DFT results

δ-Sb2Te, Se substituting for Te (SeTe) (3-fold site), 8.33% Se substitution | LDA (remark: doubtful) | electronic density of states near the Fermi level (within about 0.4 eV): 0.164 states/eV per atom
SnPb5O8 [P2/m, monoclinic] | r2SCAN+rVV10 | volumetric mass density: 9.51 g/cm³ | energy above the convex hull of competing phases: 37 meV atom⁻¹ | cohesive energy: 4.34 eV/atom
WCoYNaO6 [P2_1, monoclinic] | r2SCAN+U | spontaneous polarisation: 20.1 μC cm⁻² | switching energy barrier ΔE (upper limit): 38.0 meV atom⁻¹
NaCu2Se2O10H2 [C2/m, monoclinic] | r2SCAN | maximum phonon frequency: 3486 cm⁻¹ | frequency of the uppermost LO branch as q → 0: 3486 cm⁻¹ | mean phonon frequency: 534 cm⁻¹ | TD derived from the average phonon frequency: 1024 K | widest phononic band gap: 2306 cm⁻¹ | zero-point energy correction: 99.2 meV atom⁻¹
MnSeO4 (manganese(II) selenate) [Cmcm, orthorhombic] | r2SCAN+U | conduction-band effective mass: 0.50 m0
Mo2VTiO6 [R3, rhombohedral], (0001) biaxial strain, ε = +2.4% | r2SCAN (remark: doubtful: the cells may be in different spin or electronic states, so their differences needn't come from the stated change) | average volume per atom: 11 Å³ per atom
RhSc2CoTe2 [Pm, monoclinic] | r2SCAN | magnetic moment per atom: 0.0 μB/atom
CuY2Si3 [P6/mmm, hexagonal] | r2SCAN | reflectivity for light of wavelength 450 nm: 42 % | reflectivity for light of wavelength 550 nm: 56 % | reflectivity for light of wavelength 633 nm: 56 % | reflectivity for light of wavelength 650 nm: 56 %
C3H2N6O2 [P212121] | r2SCAN+rVV10 | number of 2p electrons per nitrogen atom in filled states: 2.9 | occupied N 2p band center relative to the valence band maximum: -3.32 eV
InNbPd2 [P4/mmm, tetragonal] | r2SCAN | main component Vzz of the EFG tensor at Pd: 2.86 ×10²¹ V/m² | EFG asymmetry parameter η at the Pd site: 0.00 | magnitude of the Pd quadrupole coupling constant: 45.6 MHz | highest Pd NQR frequency: 13.7 MHz | main component Vzz of the EFG tensor at Nb: 0.01 ×10²¹ V/m² | main component Vzz of the EFG tensor at In: -2.85 ×10²¹ V/m²
Y2CeTl3Te6 [C2/m, monoclinic] | r2SCAN+rVV10 | formation energy relative to the convex hull: 2 meV atom⁻¹ | cohesive energy: 4.17 eV/atom | volumetric mass density: 6.72 g/cm³ | ΔEf with SOC: -1.202 eV/atom
TiAm2O4 [I4/mmm, tetragonal] | r2SCAN+U | modulus of the Am atomic spin moment with SO coupling: 5.72 Bohr magnetons | modulus of the Ti atomic spin moment with SO coupling: 0.38 Bohr magnetons | total spin magnetic moment with spin-orbit coupling: 13.67 μB per formula unit
BaRuSb2 [Cmcm] | r2SCAN+rVV10 | ε2^inter(3 eV): 5.9 | ε2^inter(5 eV): 8.8
BaNi2In [Pmma] | r2SCAN | average volume per atom: 22 Å³ per atom
CoCrGe [Pnma, orthorhombic] | r2SCAN | number of 4p electrons per germanium atom in filled states: 3.2 | occupied Ge 4p band center relative to the valence band maximum: -4.05 eV
NiCuF5 [Immm, orthorhombic] | r2SCAN+U | largest magnetic moment from the spin density integrated over an atomic sphere: 1.68 Bohr magnetons